Simulation summary

1. NiV2O5 (space group P-1): r²SCAN+U unit cell volume (Z = 4) 352.0 Å³
2. SnGaF$_7$ (space group Imma, No. 74): r²SCAN unit cell volume 534.2 Å³, number of formula units Z 4, volume per atom 14.84 Å³
3. MoHf$_4$N$_2$ (space group I4/mmm, No. 139): GGA-PBEsol cell volume 207.1 Å³, number of atoms in the cell 14
4. Zn$_2$SrBa$_2$ (space group P-3m1, No. 164): r²SCAN cell volume (Z = 1) 191.1 Å³